DFT results

Ta2Mo4C3N3 (Cm, #8) by r²SCAN => bulk modulus 364 GPa
C16H16N2O3 (P-1, #2) by r2SCAN+rVV10 => hole mass (at 7° from a) 5.1 m_e, hole mass (at 5° from b) 6.3 m_e
CsTlHgSe2 (P2/c) by r2SCAN+rVV10 => band centre from the valence band top (filled shells, Hg 5d) -7.07 eV, electrons per atom (filled shells, Se 4p) 4.8, band centre from the valence band top (filled shells, Se 4p) -1.82 eV
InGaAl3Sb5 (Imm2, #44) by BEEF-vdW => volume 31.8 Å³ per atom
Sr2MgPt4Ga3 (P-4m2, #115) by r²SCAN (remark: metallic, and in good metals electrons carry most of the heat) => bulk over shear modulus 3.64, longitudinal sound speed 3.66 km/s, transverse sound speed 1.64 km/s, mean sound speed 1.85 km/s, Debye temperature 203 K, minimum lattice thermal conductivity 0.53 W/(m K)
half-Heusler LuPtSb (F-43m, #216), 300 K by r²SCAN => lattice thermal conductivity 7.8 W/(m K), isotopically pure lattice thermal conductivity 7.9 W/(m K), lattice thermal conductivity in 100 nm grains 5.1 W/(m K), lattice thermal diffusivity 4.5 mm²/s, isochoric heat capacity 1.76 MJ/(m³ K), heat capacity weighted anharmonic linewidth percent of frequency 0.69
LaSb2O4Cl (P4/mmm, #123) by PET-OMat-S+D3(BJ) (machine-learned potential) (remark: without LO-TO splitting) => highest zone-center phonon 528 cm⁻¹
Ca2Ni3Ge2 (Pmma, #51) by r²SCAN => absorption of a small sphere in water (400 to 700 nm) 25 μm²/μm³, absorption of a small sphere in water (700 to 1350 nm) 5.3 μm²/μm³
Cd6HgS6Se (R3m, #160) by PET-OMat-S (machine-learned potential) => lowest optical phonon at the zone centre (negative if imaginary) 19.57 cm⁻¹
La2MoWN6 (R3, #146) by r²SCAN (remark: doubtful) => electron effective mass 0.69 electron masses
Zn2SiS4 (I-4, #82), temperature: 600, bands: hse06, carriers: holes, doping: 19 by strained cells' stresses (r2SCAN) => longitudinal modulus, as AMSET was given it 97 GPa
PtTl2F6 (P-3m1, #164) by PET-MAD-S 1.6 (machine-learned potential) => bulk modulus 31 GPa